Computed values

ScAg₂Cd intermetallic [#225] | PBEsol | unit-cell volume 294.0 Å³ | number of formula units Z 4
Co₄Y₂Ge₃P [#99] | r2SCAN | unit cell volume (Z = 1) 151.2 Å³
CaB6 [Pm-3m] | PBE | volume of the conventional unit cell (Z = 1) 71.35 Å³ | volume per atom 10.19 Å³
NbRu₂Ti intermetallic [#225] | PW91 | unit cell volume (Z = 4) 244.8 Å³
rock-salt lead monoselenide | r2SCAN | volume of the unit cell (8 atoms) 233.9 Å³
Be₃HgS₂Se₂ [#35] | PBEsol | cell volume V 288.9 Å³ | number of atoms in the cell 16
Ba₈Al₃ intermetallic [#2] | r2SCAN | conventional cell volume (22 atoms) 981.0 Å³
SrBaSbF [#129] | r2SCAN | unit cell volume 257.1 Å³ | number of atoms in the cell 8
potassium iron fluoride K₂FeF₆ [#225] | PBE | volume of the unit cell 579.2 Å³ | number of atoms in the cell 36 | volume per atom 16.09 Å³
Sr₄SbPBr₂ [#119] | optB88-vdW | cell volume (Z = 2) 547.4 Å³
aluminium antimonate (AlSbO₄) [#152] | SevenNet-l3i5 (machine-learned potential) | conventional cell volume (Z = 3) 289.9 Å³
AgCu₅ intermetallic [#155] | r2SCAN | unit-cell volume (hexagonal axes, Z = 3) 224.7 Å³
Ba₂Rh₃PtSn₄ intermetallic [#115] | r2SCAN | unit cell volume (Z = 1) 236.5 Å³ | volume per atom 23.65 Å³
olivine-type lithium cobalt(II) phosphate | PBE+U | volume of the conventional unit cell 284.5 Å³ | number of formula units Z 4 | volume per atom 10.16 Å³
perovskite lutetium nickelate [#62] | r2SCAN+rVV10 | volume of the unit cell 202.0 Å³ | number of formula units Z 4 | volume per atom 10.10 Å³
LaScGa₂ intermetallic [#225] | TPSS | unit cell volume (Z = 4) 359.2 Å³